Calculated properties

Task: estimate the r2SCAN+rVV10 shifted to the HSE06 gap result for C16H28Co2N2O22P4 in P-1.
Answer: refractive index at 589 nm for light polarized at 42° to b 1.53, principal refractive index at 589 nm (axis inclined 40° to c) 1.71 and 589 nm refractive index along an indicatrix axis inclined at 37° to a 1.73

Q: What does r2SCAN+rVV10 shifted to the HSE06 gap give for Li2O3Po in Cmme?
A: The na(589 nm) is 2.12, the n (E ∥ b, λ = 589 nm) is 1.89 and the n (E ∥ c, λ = 589 nm) is 1.82.

Task: estimate the r2SCAN+rVV10 shifted to the HSE06 gap result for CdH2IN in Pmma.
Answer: na(589 nm) 2.10, n (E ∥ b, λ = 589 nm) 2.06 and n (E ∥ c, λ = 589 nm) 2.00

Task: estimate the r2SCAN+U+rVV10 shifted to the HSE06 gap result for NaFeCl5 in C2/c.
Answer: 589 nm index of refraction with vibration direction approximately normal to (100) 1.49, n (E ∥ b, λ = 589 nm) 2.01 and principal refractive index at 589 nm (axis inclined 3° to c) 2.18

Task: estimate the r2SCAN+rVV10 shifted to the HSE06 gap result for BaIn2Sb4 in Pnma.
Answer: na(589 nm) 5.19, n (E ∥ b, λ = 589 nm) 4.25 and n (E ∥ c, λ = 589 nm) 4.86

Q: What does r2SCAN+rVV10 shifted to the HSE06 gap give for AgBr8Na2Pa in P2/m?
A: The 589 nm refractive index along an indicatrix axis inclined at 37° to a is 1.94, the principal refractive index at 589 nm (axis inclined 41° to c) is 2.00 and the n (E ∥ b, λ = 589 nm) is 2.18.

Task: estimate the r2SCAN+U shifted to the HSE06 gap result for Co2O24P6SbTi3 in P1.
Answer: refractive index at 589 nm for light polarized at 55° to b 1.89, principal refractive index at 589 nm (axis inclined 45° to c) 1.90 and 589 nm refractive index along an indicatrix axis inclined at 25° to a 1.93

Q: What does r2SCAN shifted to the HSE06 gap give for IrLi4O6Sn in C2?
A: The n (E ∥ b, λ = 589 nm) is 3.14, the 589 nm refractive index along an indicatrix axis inclined at 5° to a is 1.52 and the refractive index (589 nm, nearly ⊥ ab plane) is 2.13.